* InSbO3 [R-3], 2D sheet, 3L: HSE06+D3(BJ) VBM depth below vacuum 6.20 eV
* Cs2AgI [Fm-3m], (110) surface: DFT-r2SCAN VBM depth below vacuum 3.65 eV
* orthorhombic silver indium diselenide, (010) surface plane, 17.1 Å thin film: LAK VBM depth below vacuum 5.79 eV
* lithium cuprate [Immm], (011) surface plane: DFT-r2SCAN VBM depth below vacuum 3.28 eV
* GaVO2(OH)2 [C2/m], (100) surface: r2SCAN+rVV10 VBM depth below vacuum 3.47 eV
* YTlSeTe [P-6m2], (11-20) surface, 4.2 Å film: DFT-HSE06 VBM depth below vacuum 5.86 eV
* strontium hafnium tin oxide (Sr4Hf3SnO12) [P-1], (001) surface plane, terminated by Sr2O2 over 2 O and 2 Hf, from the bulk band edges: DFT-HSE06 VBM depth below vacuum 5.08 eV
* gamma-lithium iodate, (100) surface plane, terminated by Li over O, from the bulk band edges: DFT-HSE06 VBM depth below vacuum 7.51 eV
* cobalt titanium tantalum oxide (CoTiTaO6) [P4_2nm], (110) surface plane, spin polarization neglected: r2SCAN+U VBM depth below vacuum 7.45 eV
* Cd4TeSeS2 [I-42m], (110) surface plane, terminated by Cd over 2 S, from the bulk band edges: DFT-HSE06 VBM depth below vacuum 6.06 eV
* calcium manganese tantalum oxide (Ca2MnTa2O8) [C2/c], (100) surface plane, terminated by half a plane of Mn over O, from the bulk band edges: DFT-HSE06 VBM depth below vacuum 5.84 eV
* barium magnesium manganese fluoride (BaMgMnF7) [P2_1/c], (12-1) surface plane, terminated by 4 F over F, from the bulk band edges: r2SCAN+U VBM depth below vacuum 7.29 eV